DFT results

linear response in r2SCAN run on Pb3SrBa3Si (space group No. 44) finished: electron-phonon coupling constant λ (r2SCAN) = 0.20
linear response in r2SCAN run on Nb12AlSiSb2 (space group Fm-3) finished: electron-phonon coupling constant λ (r2SCAN) = 1.19
linear response in r2SCAN run on PbTl2Sc6Y3C3 (space group No. 123) finished: electron-phonon coupling constant λ (r2SCAN) = 0.11
linear response in r2SCAN run on BiThSb (space group No. 129) finished: electron-phonon coupling constant λ (r2SCAN) = 0.28